MgRuZn4 [Immm]
functional: DFT (r2SCAN)
N(EF): 0.33 per eV per atom

CuMn2CrO6 [P1], at 600 K
functional: r²SCAN+U
median mean free path of heat carriers: 21 nm
median vg of heat-carrying phonons: 3.8 km/s
κ-weighted median phonon relaxation time: 4.7 ps

anti-ReO3-type Na3N
functional: DFT (r2SCAN)
calculated band gap: 0.00 eV

LaVS4 [P4/nbm]
functional: r²SCAN+rVV10
D_calc: 3.76 g/cm3
energy relative to competing phases: 219 meV atom⁻¹
cohesive energy (E_coh): 4.98 eV atom⁻¹

CsMnF4 [P4/n]
functional: hybrid DFT (HSE06)
calculated lowest direct bandgap: 3.74 eV

Rb2Li2PdO4 [C2/m]
functional: DFT (r2SCAN)
E_hull: 4 meV atom⁻¹
cohesive energy (E_coh): 3.62 eV atom⁻¹
D_calc: 5.08 g/cm3

MnCoAl2 [P4/mmm]
functional: DFT (r2SCAN)
1D u_rms(Mn) at 0 K: 0.040 Å
1D u_rms(Co) at 0 K: 0.038 Å
1D u_rms(Al) at 0 K: 0.047 Å

rocksalt ScAs
functional: DFT (r2SCAN)
400–700 nm absorption cross section per volume of a sphere in water in the small-particle limit: 12 μm²/μm³
700–1350 nm absorption cross section per volume of a sphere in water in the small-particle limit: 3.6 μm²/μm³

Tm2YSiO5N [Cmc21]
functional: DFT (r2SCAN)
cell volume per atom: 12.6 Å³ per atom

CaTa4Se8 [R-3m]
functional: DFT (r2SCAN)
400–700 nm absorption cross section per volume of a sphere in water in the small-particle limit: 24 μm²/μm³
700–1350 nm absorption cross section per volume of a sphere in water in the small-particle limit: 6.6 μm²/μm³

Ti3Nb2Zn3 [Immm]
functional: DFT (r2SCAN)
single-crystal elastic constant C11: 159 GPa
single-crystal elastic constant C12: 138 GPa
single-crystal elastic constant C13: 87.2 GPa
single-crystal elastic constant C22: 153 GPa
single-crystal elastic constant C23: 109 GPa
single-crystal elastic constant C33: 174 GPa

Co2TaAl [Fm-3m]
functional: DFT (r2SCAN)
bulk elastic modulus: 215 GPa